At the r2SCAN+rVV10 shifted to the HSE06 gap level, C10H22O2Sn [P-1] shows a refractive index (589 nm, nearly ⊥ ab plane) of 1.67, a refractive index at 589 nm for light polarized at 9° to b of 1.67 and a refractive index nearly perpendicular to (100) at a wavelength of 589 nm of 1.71.
At the r2SCAN shifted to the HSE06 gap level, KNb13O33 [C2/m] shows an index of refraction at 589 nm along a principal axis tilted 9° from a of 2.18, a n (E ∥ b, λ = 589 nm) of 2.23 and a refractive index (589 nm, nearly ⊥ ab plane) of 2.27.